Computed values

With r2SCAN, we obtain for La2Ni3CuAs4 [P-4m2] an elastic stiffness C11 of 186 GPa, an elastic stiffness C12 of 79.0 GPa, an elastic stiffness C13 of 86.1 GPa, an elastic stiffness C33 of 184 GPa, an elastic stiffness C44 of 64.7 GPa and an elastic stiffness C66 of 44.3 GPa.
With r2SCAN, we obtain for Nb<sub>4</sub>Li<sub>3</sub>O<sub>12</sub> [P1] an elastic stiffness C44 of 51.0 GPa, an elastic stiffness C55 of 63.1 GPa, an elastic stiffness C66 of 69.4 GPa, an elastic stiffness C14 of 1.2 GPa, an elastic stiffness C15 of -1.1 GPa and an elastic stiffness C16 of -10.5 GPa.
Calculations on RuP3O9 [P-1] with r2SCAN yield an elastic stiffness C45 of 1.6 GPa, an elastic stiffness C46 of -2.2 GPa and an elastic stiffness C56 of -7.3 GPa.
With r2SCAN, we obtain for RhNi<sub>5</sub>Fe<sub>6</sub> [Cmmm] an elastic stiffness C44 of 110 GPa, an elastic stiffness C55 of 113 GPa and an elastic stiffness C66 of 113 GPa.
With r²SCAN+rVV10, we obtain for AgIn2AsTe2 [I-4m2] an elastic stiffness C11 of 77.7 GPa, an elastic stiffness C12 of 27.6 GPa, an elastic stiffness C13 of 41.8 GPa, an elastic stiffness C33 of 65.5 GPa, an elastic stiffness C44 of 20.9 GPa and an elastic stiffness C66 of 10.3 GPa.
With r²SCAN+rVV10, we obtain for C<sub>9</sub>H<sub>14</sub>N<sub>2</sub>O<sub>2</sub>S<sub>2</sub> [P-1] an elastic stiffness C11 of 29.2 GPa, an elastic stiffness C12 of 4.0 GPa, an elastic stiffness C13 of 3.8 GPa, an elastic stiffness C22 of 17.9 GPa, an elastic stiffness C23 of 10.3 GPa and an elastic stiffness C33 of 22.4 GPa.
Calculations on AsSeS [P2<sub>1</sub>] with r²SCAN+rVV10 yield an elastic stiffness C46 of -0.8 GPa.
Calculations on monoclinic strontium monoaluminate with r2SCAN yield an elastic stiffness C11 of 168 GPa, an elastic stiffness C12 of 72.9 GPa, an elastic stiffness C13 of 56.2 GPa, an elastic stiffness C22 of 145 GPa, an elastic stiffness C23 of 41.5 GPa and an elastic stiffness C33 of 135 GPa.
Calculations on ScYSi<sub>2</sub>O<sub>7</sub> [C2] with r2SCAN yield an elastic stiffness C46 of 25.5 GPa.
Calculations on V<sub>5</sub>Nd<sub>4</sub>Si<sub>4</sub>O<sub>22</sub> [P-1] with r²SCAN+U yield an elastic stiffness C44 of 86.1 GPa, an elastic stiffness C55 of 58.2 GPa, an elastic stiffness C66 of 103 GPa, an elastic stiffness C14 of 2.1 GPa, an elastic stiffness C15 of 5.1 GPa and an elastic stiffness C16 of 3.5 GPa.
Calculations on TiCu<sub>3</sub>O<sub>4</sub> [P2<sub>1</sub>/c] with r²SCAN+U yield an elastic stiffness C11 of 186 GPa, an elastic stiffness C12 of 102 GPa, an elastic stiffness C13 of 94.4 GPa, an elastic stiffness C22 of 434 GPa, an elastic stiffness C23 of 141 GPa and an elastic stiffness C33 of 169 GPa.
With r2SCAN, we obtain for CdTm<sub>2</sub>Ge<sub>2</sub> [P4/mbm] an elastic stiffness C11 of 129 GPa, an elastic stiffness C12 of 60.3 GPa, an elastic stiffness C13 of 61.2 GPa, an elastic stiffness C33 of 144 GPa, an elastic stiffness C44 of 76.8 GPa and an elastic stiffness C66 of 61.8 GPa.
Calculations on RbAgSe [P63/mmc] with r²SCAN+rVV10 yield an elastic stiffness C11 of 82.0 GPa, an elastic stiffness C12 of 37.1 GPa, an elastic stiffness C13 of 16.0 GPa, an elastic stiffness C33 of 35.5 GPa and an elastic stiffness C44 of 16.6 GPa.
With r²SCAN+rVV10, we obtain for LaSrBa<sub>2</sub>S<sub>4</sub> [P2/m] an elastic stiffness C11 of 97.5 GPa, an elastic stiffness C12 of 30.3 GPa, an elastic stiffness C13 of 42.5 GPa, an elastic stiffness C22 of 98.9 GPa, an elastic stiffness C23 of 43.5 GPa and an elastic stiffness C33 of 91.1 GPa.
Calculations on Zr2SnC MAX phase [P63/mmc] with r2SCAN yield an elastic stiffness C11 of 241 GPa, an elastic stiffness C12 of 68.9 GPa, an elastic stiffness C13 of 91.6 GPa, an elastic stiffness C33 of 247 GPa and an elastic stiffness C44 of 95.4 GPa.
With r2SCAN, we obtain for Au<sub>6</sub>RhMg<sub>2</sub> [C2/m] an elastic stiffness C46 of 3.0 GPa.
Calculations on (NH4)2NaInF6 [Fm-3m] with r2SCAN yield an elastic stiffness C11 of 105 GPa, an elastic stiffness C12 of 23.4 GPa and an elastic stiffness C44 of 16.4 GPa.
Calculations on CoCrP<sub>2</sub> [Pmn2<sub>1</sub>] with r2SCAN yield an elastic stiffness C44 of 128 GPa, an elastic stiffness C55 of 95.0 GPa and an elastic stiffness C66 of 118 GPa.
Calculations on IrRhMg<sub>2</sub>O<sub>6</sub> [R3] with r2SCAN yield an elastic stiffness C11 of 317 GPa, an elastic stiffness C12 of 147 GPa, an elastic stiffness C13 of 161 GPa, an elastic stiffness C33 of 285 GPa, an elastic stiffness C44 of 103 GPa and an elastic stiffness C14 of -10.1 GPa.
Calculations on Ta<sub>2</sub>TiSi<sub>6</sub> [C222] with r2SCAN yield an elastic stiffness C11 of 387 GPa, an elastic stiffness C12 of 56.8 GPa, an elastic stiffness C13 of 67.9 GPa, an elastic stiffness C22 of 373 GPa, an elastic stiffness C23 of 84.9 GPa and an elastic stiffness C33 of 465 GPa.
Calculations on Ag<sub>2</sub>Pd<sub>7</sub>La<sub>3</sub> [R-3m] with r2SCAN yield an elastic stiffness C11 of 169 GPa, an elastic stiffness C12 of 100 GPa, an elastic stiffness C13 of 79.4 GPa, an elastic stiffness C33 of 181 GPa, an elastic stiffness C44 of 22.0 GPa and an elastic stiffness C14 of 10.9 GPa.
Calculations on Zr<sub>3</sub>Y<sub>4</sub>O<sub>12</sub> [P1] with r2SCAN yield an elastic stiffness C11 of 296 GPa, an elastic stiffness C12 of 139 GPa, an elastic stiffness C13 of 133 GPa, an elastic stiffness C22 of 234 GPa, an elastic stiffness C23 of 123 GPa and an elastic stiffness C33 of 270 GPa.
With r2SCAN, we obtain for Pt<sub>2</sub>Nd<sub>3</sub> [R-3] an elastic stiffness C15 of -0.4 GPa.
With r²SCAN+U, we obtain for Mn<sub>3</sub>Na<sub>2</sub>O<sub>7</sub> [P-1] an elastic stiffness C11 of 110 GPa, an elastic stiffness C12 of 90.6 GPa, an elastic stiffness C13 of 37.3 GPa, an elastic stiffness C22 of 173 GPa, an elastic stiffness C23 of 61.3 GPa and an elastic stiffness C33 of 249 GPa.
Calculations on Sn<sub>2</sub>Zn<sub>4</sub>Ca<sub>3</sub> [C2/m] with r2SCAN yield an elastic stiffness C11 of 91.2 GPa, an elastic stiffness C12 of 33.0 GPa, an elastic stiffness C13 of 20.4 GPa, an elastic stiffness C22 of 124 GPa, an elastic stiffness C23 of 26.6 GPa and an elastic stiffness C33 of 87.4 GPa.
With r2SCAN, we obtain for Ta<sub>4</sub>SrS<sub>8</sub> [C2/m] (remark: elastically unstable) an elastic stiffness C11 of 149 GPa, an elastic stiffness C12 of 26.9 GPa, an elastic stiffness C13 of 22.3 GPa, an elastic stiffness C22 of 144 GPa, an elastic stiffness C23 of 17.9 GPa and an elastic stiffness C33 of 65.3 GPa.
With r²SCAN+rVV10, we obtain for C₁₄H₁₄AgN₅O₃ [P2/c, #13] (remark: elastically unstable) an elastic stiffness C44 of -0.6 GPa, an elastic stiffness C55 of 3.8 GPa, an elastic stiffness C66 of 6.0 GPa, an elastic stiffness C15 of -1.3 GPa, an elastic stiffness C25 of -2.2 GPa and an elastic stiffness C35 of 1.7 GPa.
With r2SCAN, we obtain for BiSrBa<sub>2</sub>O<sub>6</sub> [P2<sub>1</sub>/c] an elastic stiffness C46 of 5.1 GPa.
Calculations on Fe<sub>2</sub>Sr<sub>2</sub>O<sub>5</sub> [Ima2] with r²SCAN+U yield an elastic stiffness C11 of 188 GPa, an elastic stiffness C12 of 112 GPa, an elastic stiffness C13 of 92.8 GPa, an elastic stiffness C22 of 204 GPa, an elastic stiffness C23 of 68.0 GPa and an elastic stiffness C33 of 213 GPa.
With r2SCAN, we obtain for MgV2Co3Sb3 [Cc] an elastic stiffness C44 of 83.2 GPa, an elastic stiffness C55 of 82.7 GPa, an elastic stiffness C66 of 77.5 GPa, an elastic stiffness C15 of -8.2 GPa, an elastic stiffness C25 of 7.2 GPa and an elastic stiffness C35 of -1.4 GPa.
With r2SCAN, we obtain for ZnTi<sub>4</sub>C<sub>2</sub> [Cmcm] an elastic stiffness C44 of 81.2 GPa, an elastic stiffness C55 of 133 GPa and an elastic stiffness C66 of 156 GPa.
Calculations on CuPt<sub>6</sub>Nb [P4/mmm] with r2SCAN yield an elastic stiffness C11 of 352 GPa, an elastic stiffness C12 of 197 GPa, an elastic stiffness C13 of 215 GPa, an elastic stiffness C33 of 339 GPa, an elastic stiffness C44 of 118 GPa and an elastic stiffness C66 of 93.9 GPa.